* LaScO₃/KTaO₃, pseudomorphic on BiSc₀.₇₅Lu₀.₂₅O₃(001): a dielectric-dependent hybrid + spin-orbit coupling (remark: this method failed a lab check: barrier for electrons) electron barrier from the first layer into the second -2.460 eV
* InₓGa₁₋ₓAs (x = 0.75)/InAs₁₋ₓPₓ (x = 0.625), pseudomorphic on InP₀.₈₁₂₅Sb₀.₁₈₇₅(001): HSE06 + spin-orbit coupling electron barrier from the first layer into the second 0.272 eV, hole barrier from the first layer into the second 0.224 eV, calculated first layer's gap 0.377 eV, calculated second layer's gap 0.874 eV
* In0.6875Ga0.3125As/InAs0.25P0.75 on In0.5Al0.5As(001): HSE06 + spin-orbit coupling electron barrier from the first layer into the second 0.295 eV, hole barrier from the first layer into the second 0.323 eV, calculated first layer's gap 0.479 eV, calculated second layer's gap 1.10 eV
* Hg0.4375Cd0.5625Se/MgSe0.6875Te0.3125 on GaSb(110): HSE06 + spin-orbit coupling electron barrier from the first layer into the second 1.742 eV, hole barrier from the first layer into the second 0.469 eV, calculated first layer's gap 0.612 eV, calculated second layer's gap 2.824 eV